* CaAgTeF in P4/nmm: r2SCAN shifted to the HSE06 gap calculated optical absorption onset relative to E_g 0.05 eV, direct absorption onset at α = 10 μm⁻¹ 2.95 eV, direct absorption coefficient at 589 nm 0.00 per μm, limiting efficiency of a 0.5-micrometre-thick solar cell based on the direct absorption spectrum 17.0 %
* IrSi3As2 in P1: r2SCAN shifted to the HSE06 gap calculated optical absorption onset relative to E_g 0.55 eV, direct absorption onset at α = 10 μm⁻¹ 1.81 eV, direct absorption coefficient at 589 nm 26 per μm, limiting efficiency of a 0.5-micrometre-thick solar cell based on the direct absorption spectrum 17.7 %
* C12H2AgBr2N4 in P-1: r2SCAN+rVV10 shifted to the HSE06 gap calculated optical absorption onset relative to E_g 0.10 eV, direct absorption onset at α = 10 μm⁻¹ 0.69 eV, limiting efficiency of a 0.5-micrometre-thick solar cell based on the direct absorption spectrum 14.4 %
* UCuCl6 in C2/m: r2SCAN+rVV10 shifted to the HSE06 gap calculated optical absorption onset relative to E_g 0.16 eV, direct absorption onset at α = 10 μm⁻¹ 1.81 eV, limiting efficiency of a 0.5-micrometre-thick solar cell based on the direct absorption spectrum 25.4 %
* CuAsO4 in I4_1md: r2SCAN shifted to the HSE06 gap calculated optical absorption onset relative to E_g 0.21 eV, direct absorption onset at α = 10 μm⁻¹ 2.05 eV, limiting efficiency of a 0.5-micrometre-thick solar cell based on the direct absorption spectrum 19.3 %
* CsHoCoSe3 in Cmcm: r2SCAN+rVV10 shifted to the HSE06 gap (remark: 4f levels left out) calculated optical absorption onset relative to E_g 0.13 eV, direct absorption onset at α = 10 μm⁻¹ 2.56 eV, direct absorption coefficient at 589 nm 0.00 per μm, limiting efficiency of a 0.5-micrometre-thick solar cell based on the direct absorption spectrum 15.2 %
* BaSrCo2O6 in P-6m2: r2SCAN+U shifted to the HSE06 gap calculated optical absorption onset relative to E_g 0.19 eV, direct absorption onset at α = 10 μm⁻¹ 3.01 eV, direct absorption coefficient at 589 nm 0.00 per μm, limiting efficiency of a 0.5-micrometre-thick solar cell based on the direct absorption spectrum 7.2 %
* AuLaBaTe2S in Cmcm: r2SCAN+rVV10 shifted to the HSE06 gap calculated optical absorption onset relative to E_g 0.56 eV, direct absorption onset at α = 10 μm⁻¹ 2.53 eV, direct absorption coefficient at 589 nm 2.3 per μm, limiting efficiency of a 0.5-micrometre-thick solar cell based on the direct absorption spectrum 16.9 %
* YbBr3 in R-3: r2SCAN+rVV10 shifted to the HSE06 gap calculated optical absorption onset relative to E_g 0.04 eV, direct absorption onset at α = 10 μm⁻¹ 2.64 eV, direct absorption coefficient at 589 nm 0.00 per μm, limiting efficiency of a 0.5-micrometre-thick solar cell based on the direct absorption spectrum 11.8 %